formula; space group; system; theory; remark; result
KNaPdS2; Cmc21; (010) surface, 16.5 Å film; PET-OMat-S (machine-learned potential); -; surface energy σ 0.48 J/m²
trigonal Y2Pd3PtIn2; P3m1, No. 156; -; DFT (r2SCAN); -; "σ_abs/V for a small spherical nanoparticle in water at λ = 400–700 nm 26 μm²/μm³; σ_abs/V for a small spherical nanoparticle in water at λ = 700–1350 nm 5.5 μm²/μm³"
monoclinic CoInF5; C2/c, No. 15; -; r2SCAN+U; -; magnetic moment per atom 0.00 μB per atom
monoclinic SrThBr6; C2/m, No. 12; -; PET-MAD-S 1.6+D3(BJ) (machine-learned potential); -; min. optical phonon freq. at Γ (imag. as negative) 31.08 cm⁻¹
tetragonal CaCoF4; I41/a, No. 88; -; hybrid DFT (HSE06); -; calculated bandgap 5.88 eV
Gd2CoIrB4; P21/m; (111) surface; r2SCAN+rVV10; -; surface energy σ 2.23 J/m²
NaIn3; C2/m; (11-2) surface; DFT (r2SCAN); -; surface energy σ 0.46 J/m²
triclinic NaAg15Al16Te8Se24 (110); P1, No. 1; -; DFT (r2SCAN); -; surface energy σ 0.42 J/m²
monoclinic La3VO5(OH)3; P21/m, No. 11; -; r2SCAN+U; -; "T_ord (mean field) 1.9 K; T_CW 1.9 K"
orthorhombic Ca2TiO4; Pnma, No. 62; O self-interstitial (O_i); r2SCAN with HSE06 band edges; -; "transition level ε(0/1+) measured from the VBM 0.86 eV; donor ionization energy (0/1+) 4.97 eV; acceptor ionization energy (1-/0) 2.40 eV; transition level ε(1-/0) measured down from the CBM 3.43 eV; transition level ε(2-/1-) measured from the VBM 2.94 eV; transition level ε(2-/1-) measured down from the CBM 2.89 eV"
HfO3; Cmcm; -1% biaxial strain in the (010) plane; HSE06+D3(BJ); -; "calculated smallest direct gap 5.526 eV; median optical transition energy E_med 12.04 eV"
tetragonal Er2Mg; I4/mmm, No. 139; -; DFT (r2SCAN); -; "reflectance at 450 nm 62 %; reflectance at 550 nm 53 %; reflectance at 633 nm 51 %; reflectance at 650 nm 50 %"
PdTaF6; C2/m; -; r2SCAN+rVV10; -; "basal spacing of the crystal 3.62 Å; closest interlayer contact distance 2.81 Å"
tetragonal Gd2NiO4 (101); I4/mmm, No. 139; NiO-terminated, with O beneath, from the bulk band edges; r2SCAN+U; -; conduction band minimum below the vacuum level 2.35 eV
tetragonal Mg2TlSn2As5 (211); P-4, No. 81; -; r2SCAN+rVV10; -; surface energy σ 0.78 J/m²
orthorhombic CaIn2S4; Cccm, No. 66; Li substitutional on Ca (LiCa); r2SCAN with HSE06 band edges; further charges may be stable; PL FWHM (300 K, electron capture, initial charge 0) 0.48 eV